At the r2SCAN+rVV10 and r2SCAN level, copper(I) tetrathiomolybdate (Cu2MoS4) in P-42m shows a largest shear thickness coupling k2 of 0.4 %, a largest clamped film e31f of 0.11 C/m² and a largest harvesting figure of 0.23 GPa.

At the r2SCAN level, InAl3(BO3)4 in R32 shows a largest shear thickness coupling k2 of 1.4 %, a largest clamped film e31f of 0.58 C/m² and a largest harvesting figure of 4.1 GPa.